ZrGa2-type TiAl2 by DFT-LDA -> unit-cell volume 182.2 Å³, number of formula units Z 4
Zr2WMo (No. 99) by r2SCAN+SOC -> unit-cell volume 76.15 Å³, number of atoms in the cell 4